Hg2Cd4TeSSe4 (Cm, no. 8) by HSE03 -> unit-cell volume (24 atoms) 710.8 Å³